Calculated properties

1. AgAl4 (#187): EAM (force field) (remark: doubtful: it relaxed to a cell whose proportions differ from the given one's by over 8%) volume of the conventional unit cell 169.4 Å³, number of formula units Z 2
2. Nb3B4 (#71): DFT-r2SCAN unit-cell volume (Z = 2) 146.4 Å³